Calculated properties

According to r2SCAN, tetragonal RhPtZn2 (P4/mmm, #123) has a D(E_F) with spin-orbit interaction of 0.26 per eV per atom and a cohesive energy per atom with spin-orbit coupling (SOC) of 3.88 eV atom⁻¹.